| Compound | Space group | Theory | Result |
|---|---|---|---|
| BYF (BaY2F8) | C2/m | r²SCAN | m*_DOS (electrons) 1.3 m0; CB effective density of states at room temperature 3.5e+19 cm^-3; splitting between the lowest and second-lowest conduction bands 0.38 eV; effective hole mass 14 m0; effective hole mass for density of states calculations 9.4 m0; valence-band effective DOS at room temperature 7.3e+20 cm^-3 |
| Li2AcInS4 (lithium actinium indium sulfide) | I-42m | r²SCAN | m*_DOS (electrons) 1.7 m0; CB effective density of states at room temperature 5.6e+19 cm^-3; splitting between the lowest and second-lowest conduction bands 0.55 eV; effective hole mass 0.90 m0; effective hole mass for density of states calculations 0.98 m0; valence-band effective DOS at room temperature 2.4e+19 cm^-3 |
| C3H8N4O2S | P21/c | r2SCAN+rVV10 | m*_DOS (electrons) 7.1 m0; CB effective density of states at room temperature 4.8e+20 cm^-3; splitting between the lowest and second-lowest conduction bands 0.00 eV; effective hole mass 3.8 m0; effective hole mass for density of states calculations 5.1 m0; valence-band effective DOS at room temperature 2.9e+20 cm^-3 |
| KAgNpTe3 | Cmcm | r2SCAN+rVV10 | m*_DOS (electrons) 10 m0; CB effective density of states at room temperature 8.1e+20 cm^-3; CB1–CB2 separation within the CBM spin channel 0.00 eV; effective hole mass 1.7 m0; effective hole mass for density of states calculations 4.4 m0; valence-band effective DOS at room temperature 2.3e+20 cm^-3 |